Calculated properties

When In2CuCoNi2 (P3m1, no. 156) is calculated with DFT (PBEsol), the unit-cell volume (Z = 1) is 80.84 Å³ and the volume per atom is 13.47 Å³.
We ran PET-OMat-S (machine-learned potential) on Ca2Sn4Se5S (Cmmm) and found that its unit-cell volume (24 atoms) is 651.6 Å³.
When ordered Nb0.25Ta0.75Al (Pmmm, no. 47) is calculated with DFT (PBE), the unit-cell volume (8 atoms) is 134.4 Å³.
We ran r2SCAN meta-GGA on Zr3SiO (Cmcm, no. 63) and found that its unit-cell volume (Z = 4) is 330.0 Å³.
We ran r2SCAN+rVV10 on Cs2Br5F (P4mm, no. 99) and found that its unit-cell volume (Z = 1) is 312.5 Å³ and its volume per atom is 39.06 Å³.
When Al3RuSc10 (P6_3/mmc, no. 194) is calculated with r2SCAN meta-GGA, the unit-cell volume (28 atoms) is 611.5 Å³ and the volume per atom is 21.84 Å³.
We ran HSE06 hybrid DFT on Nb2Pd3 (Immm) and found that its unit-cell volume (Z = 2) is 157.2 Å³ and its volume per atom is 15.72 Å³.
When Sn3InSr3 (C2/m, no. 12) is calculated with r2SCAN meta-GGA, the unit-cell volume (28 atoms) is 925.7 Å³.
We ran SevenNet-l3i5 (machine-learned potential) on VRh5 (Cmmm) and found that its unit-cell volume (Z = 2) is 169.2 Å³.
When ZnCoOS (P3m1, no. 156) is calculated with CHGNet 0.3.0 (machine-learned potential), the unit-cell volume (Z = 1) is 63.22 Å³.
We ran DFT (PBEsol) on ordered GaTe0.5S0.5 (P4/mmm, no. 123) and found that its unit-cell volume (4 atoms) is 84.94 Å³.
When NaNpO5C (Pmn2_1, no. 31) is calculated with r2SCAN meta-GGA, the unit-cell volume is 227.4 Å³, the number of formula units Z is 2 and the volume per atom is 14.21 Å³.
When GaZnScGe (Pmmm, no. 47) is calculated with r2SCAN meta-GGA, the unit-cell volume is 67.07 Å³, the number of formula units Z is 1 and the volume per atom is 16.77 Å³.
When low cristobalite (SiO2) is calculated with Tersoff (force field), the unit-cell volume (12 atoms) is 183.7 Å³.
When ZnMnSr2O2Se2 (Cm, no. 8) is calculated with DFT (PBEsol), the unit-cell volume is 323.7 Å³ and the number of formula units Z is 2.
We ran r2SCAN+rVV10 on AgRb2SbCl6 (P2_1/c, no. 14) and found that its unit-cell volume (20 atoms) is 572.0 Å³.
When Sn2Ag3Cu3 (Pmm2, no. 25) is calculated with DFT (PBEsol), the unit-cell volume (Z = 1) is 129.1 Å³ and the volume per atom is 16.13 Å³.
When Li3AgLu4Te8 (P-3m1) is calculated with PET-MAD-S 1.6 (machine-learned potential), the unit-cell volume (16 atoms) is 440.8 Å³ and the volume per atom is 27.55 Å³.
When ringwoodite (Mg2SiO4) is calculated with r2SCAN meta-GGA, the unit-cell volume is 523.6 Å³ and the number of atoms in the cell is 56.
We ran r2SCAN meta-GGA on elpasolite YNaCs2F6 and found that its unit-cell volume is 735.2 Å³, its number of atoms in the cell is 40 and its volume per atom is 18.38 Å³.
We ran r2SCAN meta-GGA on Ba(OH)I (R3m) and found that its unit-cell volume (hexagonal axes, Z = 3) is 319.3 Å³ and its volume per atom is 26.61 Å³.
We ran HSE06 hybrid DFT on rutile-type ZrO2 and found that its unit-cell volume (6 atoms) is 76.63 Å³ and its volume per atom is 12.77 Å³.
When TiAg2Cu2Te4 (C2, no. 5) is calculated with HSE06 hybrid DFT, the unit-cell volume is 481.7 Å³ and the number of atoms in the cell is 18.
When Mg2Pb4Se5Te (P-3m1, no. 164) is calculated with DFT (PBEsol), the unit-cell volume is 319.5 Å³, the number of atoms in the cell is 12 and the volume per atom is 26.62 Å³.
We ran r2SCAN+rVV10 on Pb3GeTe4 (Pm-3m, no. 221) and found that its unit-cell volume (Z = 1) is 259.8 Å³.
We ran r2SCAN meta-GGA on CoRhScSi2 (F222, no. 22) and found that its unit-cell volume is 866.6 Å³ and its number of atoms in the cell is 60.
When CdSe2 (Pbca, no. 61) is calculated with r2SCANh, the unit-cell volume (36 atoms) is 905.4 Å³ and the volume per atom is 25.15 Å³.
When NaNiF3 (Pm-3m, no. 221) is calculated with DFT (PBEsol) (remark: doubtful), the unit-cell volume (5 atoms) is 58.59 Å³.
When Zn3HgMg2Se6 (P3m1, no. 156) is calculated with SevenNet-l3i5 (machine-learned potential), the unit-cell volume (12 atoms) is 311.3 Å³.
When langbeinite-type K2Ni2S3O12 is calculated with r2SCAN+U, the unit-cell volume (Z = 4) is 956.8 Å³.
We ran r2SCAN meta-GGA on TiSr2GeO6 (Fm-3m, no. 225) and found that its unit-cell volume (Z = 4) is 457.3 Å³.
When GaU (P-6m2, no. 187) is calculated with MACE-MPA-0 (machine-learned potential), the unit-cell volume (2 atoms) is 38.23 Å³.